ScAu2 in I4/mmm, element: Au; PBEsol, harmonic; ω_upper/ω_lower for the first phonon band gap (PBEsol, 1 if none): 1.46; ZPE (PBEsol): 24.5 meV atom⁻¹; S_vib (298 K, PBEsol): 121.5 J/(mol K); mean vibration frequency ⟨ω⟩ of gold atoms with the PBEsol functional: 88 cm⁻¹; mean force constant of Au (PBEsol): 101 N/m; Au RMS thermal displacement per Cartesian direction at 0 K from PBEsol: 0.0333 Å
Pt2AlSbO8 in Imm2; a learned potential, quasi-harmonic to first order, at constant pressure, on a structure that the potential relaxed and DFT didn't; molar heat capacity Cp at 300 K using a machine-learning force field: 204 J/(mol K)
L10 TiGa; PET-OMAD-S (machine-learned potential); lowest q = 0 optical phonon frequency ν_opt (minus sign if imaginary): 192.9 cm⁻¹; coefficient of linear expansion at 300 K averaged over the three principal axes: 11.25 10⁻⁶/K; Grüneisen constant γ at 300 K: 1.505; constant-pressure heat capacity at 300 K: 47.14 J/(mol K); 298.15 K entropy: 59.58 J/(mol K)
Cu6CdO8 in Fm-3m, double counting: following, kelvin: 600; PBEsol+DMFT at 600 K; smaller of the magnetic-ion shares of the valence and conduction band edge states in DMFT, taken as 0 when no gap exists or a wide band sets it: 0.0 %; electronic heat capacity coefficient by DMFT: 42 mJ/(mol K²)
B1 KF; PBE; coefficient of linear expansion at 300 K averaged over the three principal axes: 36.80 10⁻⁶/K; Grüneisen constant γ at 300 K: 1.623; constant-pressure heat capacity at 300 K: 50.08 J/(mol K); 298.15 K entropy: 69.44 J/(mol K) [observed: linear thermal expansion coefficient = 31.4 10⁻⁶/K (300 K), Grüneisen parameter = 1.48 (expansion), heat capacity = 49.04 J/(mol K) (298 K), standard entropy = 66.57 J/(mol K) (298 K)]
AuTa in P4/mmm; PBEsol; 298.15 K entropy: 84.90 J/(mol K)
CaMg4GeSi2 in P4/mmm, element: Ca; PBEsol, harmonic; ω_upper/ω_lower for the first phonon band gap (PBEsol, 1 if none): 1.26; ZPE (PBEsol): 37.4 meV atom⁻¹; S_vib (298 K, PBEsol): 235.2 J/(mol K); isochoric heat capacity at T = 298 K from harmonic lattice dynamics (DFT-PBEsol): 182.4 J/(mol K); mean vibration frequency ⟨ω⟩ of calcium atoms with the PBEsol functional: 116 cm⁻¹; Ca RMS thermal displacement per Cartesian direction at 298 K from PBEsol: 0.129 Å
hcp Li in P6_3/mmc; PBEsol; lowest q = 0 optical phonon frequency ν_opt (minus sign if imaginary): 95.63 cm⁻¹; coefficient of linear expansion at 300 K averaged over the three principal axes: 35.38 10⁻⁶/K; in-plane (⊥ c) coefficient of linear thermal expansion at 300 K: 28.35 10⁻⁶/K; αc at 300 K: 49.43 10⁻⁶/K; Grüneisen constant γ at 300 K: 0.767; constant-pressure heat capacity at 300 K: 23.45 J/(mol K) [observed: Li (Im-3m): linear thermal expansion coefficient = 46 10⁻⁶/K (293 K, recommended value), Grüneisen parameter = 0.9 (298 K), heat capacity = 24.7 J/(mol K); Li (bcc, Im-3m): linear thermal expansion coefficient = 45 10⁻⁶/K (295 K), linear thermal expansion coefficient = 46 10⁻⁶/K (300 K)]
TiMoP4 in Cm; PET-OMAD, quasi-harmonic to first order, at constant pressure (on a structure that the potential relaxed and DFT didn't); molar heat capacity Cp at 300 K using a machine-learning force field: 129.0 J/(mol K)
SrCo2Ge2 in I4/mmm, element: Ge; PBEsol, harmonic; ω_upper/ω_lower for the first phonon band gap (PBEsol, 1 if none): 1; ZPE (PBEsol): 34.7 meV atom⁻¹; S_vib (298 K, PBEsol): 154.5 J/(mol K); isochoric heat capacity at T = 298 K from harmonic lattice dynamics (DFT-PBEsol): 115.5 J/(mol K); mean vibration frequency ⟨ω⟩ of germanium atoms with the PBEsol functional: 187 cm⁻¹; Ge RMS thermal displacement per Cartesian direction at 298 K from PBEsol: 0.078 Å
ScMoB2 in Pnma; PBEsol, quasi-harmonic to first order, at constant pressure, with the electrons' part, if any; heat capacity at constant pressure at 300 K by PBEsol: 76.0 J/(mol K)
RuPd in P4/mmm; PET-OMAD-S (machine-learned potential); coefficient of linear expansion at 300 K averaged over the three principal axes: 10.13 10⁻⁶/K; Grüneisen constant γ at 300 K: 2.820; constant-pressure heat capacity at 300 K: 48.48 J/(mol K); 298.15 K entropy: 65.36 J/(mol K)
LiBF4 in P21; a learned potential, harmonic, on a structure that the potential relaxed and DFT didn't; first phononic band gap edge ratio from a machine-learned interatomic potential (upper/lower, 1 when there is no gap): 1.11; zero-point vibrational energy (ZPVE) from a machine-learning interatomic potential: 84.8 meV atom⁻¹; vibrational entropy at 298 K from a machine-learning potential: 115.2 J/(mol K)
Na2Pd3In in R-3m; r2SCAN, quasi-harmonic to first order, at constant pressure, with the electrons' part, if any; heat capacity at constant pressure at 300 K (r2SCAN): 149.4 J/(mol K)
Be in P-3m1; r2SCAN with the coupling to phonons; electronic specific heat coefficient γ calculated with r2SCAN: 0.11 mJ/(mol K²) [observed: Be (hex, P63/mmc): Sommerfeld coefficient = 0.17 mJ/(mol K²)]
CsCl-type TiRu; PET-OMAD-S (machine-learned potential); coefficient of linear expansion at 300 K averaged over the three principal axes: 7.758 10⁻⁶/K; Grüneisen constant γ at 300 K: 1.787; constant-pressure heat capacity at 300 K: 46.16 J/(mol K); 298.15 K entropy: 53.68 J/(mol K)
HfZrH in Cmme, element: H; PBEsol, harmonic; ω_upper/ω_lower for the first phonon band gap (PBEsol, 1 if none): 5.33; ZPE (PBEsol): 98.5 meV atom⁻¹; S_vib (298 K, PBEsol): 84.3 J/(mol K); isochoric heat capacity at T = 298 K from harmonic lattice dynamics (DFT-PBEsol): 50.1 J/(mol K); mean vibration frequency ⟨ω⟩ of hydrogen atoms with the PBEsol functional: 1354 cm⁻¹; H RMS thermal displacement per Cartesian direction at 298 K from PBEsol: 0.129 Å
Cs3RbBr4 in Pm-3m; PBEsol; coefficient of linear expansion at 300 K averaged over the three principal axes: 38.63 10⁻⁶/K; Grüneisen constant γ at 300 K: 1.628; constant-pressure heat capacity at 300 K: 209.28 J/(mol K); 298.15 K entropy: 463.44 J/(mol K)
tolovkite (IrSbS) in P2_13, element: Sb; a learned potential, harmonic, on a structure that the potential relaxed and DFT didn't; first phononic band gap edge ratio from a machine-learned interatomic potential (upper/lower, 1 when there is no gap): 1.2; zero-point vibrational energy (ZPVE) from a machine-learning interatomic potential: 41.3 meV atom⁻¹; vibrational entropy at 298 K from a machine-learning potential: 81.6 J/(mol K); antimony phonon band centre from a machine-learned interatomic potential: 182 cm⁻¹; MLIP-predicted per-axis RMS thermal displacement of Sb atoms at 298 K: 0.056 Å
wurtzite BeS in P6_3mc; PET-OMAD-S (machine-learned potential); 298.15 K entropy: 30.66 J/(mol K) [observed: BeS (F-43m): standard entropy = 34 J/(mol K) (298 K)]
pyrochlore Hg2Ta2O7; a learned potential, harmonic, on a structure that the potential relaxed and DFT didn't; first phononic band gap edge ratio from a machine-learned interatomic potential (upper/lower, 1 when there is no gap): 1.01; zero-point vibrational energy (ZPVE) from a machine-learning interatomic potential: 57.5 meV atom⁻¹; vibrational entropy at 298 K from a machine-learning potential: 286 J/(mol K)
Cd3SnSe4 in P4/mmm; PET-OMAD-S (machine-learned potential); 298.15 K entropy: 369.36 J/(mol K)
NiCuAl2 in R3m; PET-OMAD-S (machine-learned potential); lowest q = 0 optical phonon frequency ν_opt (minus sign if imaginary): 72.21 cm⁻¹; coefficient of linear expansion at 300 K averaged over the three principal axes: 17.98 10⁻⁶/K; Grüneisen constant γ at 300 K: 2.193; constant-pressure heat capacity at 300 K: 94.16 J/(mol K); 298.15 K entropy: 114.52 J/(mol K)
La2Pd2CuAl5 in Ibam; PET-MAD, by thermodynamic integration; melting point predicted by a universal machine-learning interatomic potential: 1199 K; heat of fusion by a universal potential: 167 kJ/mol; solid-to-liquid volume change predicted by a foundation-model potential: 2.6 %